Computed values

* potassium tetrafluorocobaltate(II) (C2/m), at a temperature of 300 K: r2SCAN+U cubic-to-harmonic force ratio in percent at classical thermal displacements 27, percentage of the inverse lifetime of heat-carrying phonons due to four-phonon collisions 20, wave-like tunneling share of κL in percent 17
* KAc2Cl7 (R-3m): r2SCAN+rVV10 mean energy of the filled chlorine 3p states measured from the valence band edge -1.15 eV